Calculated properties

Crystal & Space group & Case & Functional & Remark & Calculated energy gap [eV] \\
\hline
MnRh$_{2}$Pt & No. 119 & - & r²SCAN & - & 0.00 \\
Y2TaNbO8 & P2 & - & DD-RSH-CAM & - & 6.26 \\
InAl$_{3}$Bi$_{4}$ & No. 8 & on the lattice of InAl3Sb4 & PBE0+SOC & doubtful: the k-mesh, or the interpolation on it, may be too coarse & 0.43 \\
Li$_{8}$Cu$_{16}$GaSi$_{7}$ & No. 225 & - & r²SCAN & - & 0.00 \\
As$_{2}$OS$_{2}$ & No. 12 & - & GW (G₀W₀@PBEsol) & - & 2.03 \\
SiGe$_{9}$ & No. 119 & - & mBEEF & - & 0.72 \\
NaMgPO$_{4}$ (sodium magnesium phosphate) & No. 82 & at 20 GPa & HSE06 & - & 7.65 \\
FrCs$_{3}$Br$_{4}$ & No. 65 & -2.25% biaxial strain in the (010) plane, other dimensions held & DD-RSH-CAM & - & 7.44 \\
Ag$_{2}$MoI$_{4}$O$_{14}$ & No. 15 & - & BLYP & - & 1.82 \\
Rb$_{2}$KBi & No. 194 & - & HSE06 & - & 0.41 \\
Cs$_{2}$ZnPdCl$_{6}$ & No. 139 & - & HSE06 & - & 2.42 \\
Hf$_{2}$(CN$_{2}$)N$_{2}$ & No. 164 & - & DD-r²SCANH with spin-orbit coupling & - & 3.92 \\